Simulation summary

* orthorhombic RhCmO3 (space group Pnma): r2SCAN energy above hull 0.0 meV/atom, cohesive energy 5.82 eV/atom, density 10.97 g/cm³, net moment 0.00 μB per formula unit, formation energy with spin-orbit coupling -2.261 eV/atom
* a-(Al2O3)0.357(K2O)0.194(SiO2)0.248(SrO)0.202: r2SCAN+rVV10 (remark: a learned potential made the glass) harmonic heat capacity (500 K) 0.826 J/(g K), harmonic heat capacity (600 K) 0.863 J/(g K)
* cubic MgIr2Al intermetallic (space group Fm-3m): r2SCAN interband ε2 (0.5 eV) 20, interband ε2 (0.75 eV) 5.8, interband ε2 (1 eV) 2.7, interband ε2 (1.25 eV) 2.3, interband ε2 (1.5 eV) 3.4, interband ε2 (2 eV) 11
* hexagonal niobium digermanide (NbGe2) (space group P6222): r2SCAN energy of formation -0.33 eV/atom; vs experimental value: formation enthalpy -20.8 kcal/mol, or -0.301 eV/atom (298 K)
* PdInGe (space group F-43m): r2SCAN mean Bader charge (Pd) -0.73 e, mean Bader charge (In) 0.70 e, mean Bader charge (Ge) 0.03 e
* monoclinic Sc6CO3N2 (space group C2/m): r2SCAN field gradient Vzz (C) 0.19 ×10²¹ V/m², field gradient's asymmetry (C) 0.02, field gradient Vzz (N) 0.63 ×10²¹ V/m², field gradient's asymmetry (N) 0.01, quadrupole coupling size (N) 0.310 MHz, highest NQR line (N) 0.233 MHz
* monoclinic Sc6SbP3S2 (space group C2/m): r2SCAN resistivity times mean free path along worst axis 23.0 ×10⁻¹⁶ Ω m²
* Sr6MgRu2O12 (space group C2/m): r2SCAN nearest neighbours (Ru–O) 1.88 Å, nearest neighbours (Mg–O) 2.01 Å, nearest neighbours (Sr–O) 2.39 Å
* PuMo6S8 (space group R-3): r2SCAN density 6.49 g/cm³, energy above competing phases -56 meV/atom, cohesive energy 5.10 eV/atom, states at Fermi level 0.38 per eV per atom
* hexagonal barium magnesium iridium oxide (Ba3MgIr2O9) (space group P63/mmc): r2SCAN vibrational free energy (50 K) 56 meV/atom, vibrational free energy (100 K) 53 meV/atom, vibrational free energy (200 K) 41 meV/atom, vibrational free energy (298 K) 21 meV/atom, vibrational free energy (600 K) -80 meV/atom, vibrational free energy (1000 K) -270 meV/atom
* monoclinic lanthanum gold silicide (LaAuSi3) (space group P2/m): r2SCAN unscreened plasma energy of free electrons 2.74 eV, least unscreened plasma energy over polarisations 1.80 eV, lowest plasmon 14.73 eV, sunlight absorbed by an opaque piece 45 %, daylight through a 10 nm film 21 %, width of hyperbolic range 0.00 eV
* orthorhombic sodium copper titanium sulfide (NaCuTiS3) (space group Pnma), n-type carriers: r2SCAN + spin-orbit coupling (remark: The undoped crystal's own electrons and holes change the coefficient by 10 μV/K or more up to 10¹⁸ per cm³ at 300 K, up to 10²⁰ at 600 K and up to 10²⁰ at 900 K, and the second set's often at heavier doping and lower temperature too. Those values, of which some even have their sign reversed, hang on the gap, and on giving electrons and holes the same relaxation time. r2SCAN usually makes a gap too narrow. HSE06 gives these bands a gap of 0.96 eV) Seebeck coefficient at 900 K (doping 1e+18 per cm³) 31 μV/K, Seebeck coefficient at 900 K (doping 1e+19 per cm³) 16 μV/K, Seebeck coefficient at 900 K (doping 1e+20 per cm³) -111 μV/K, Seebeck coefficient at 900 K (doping 1e+21 per cm³) -129 μV/K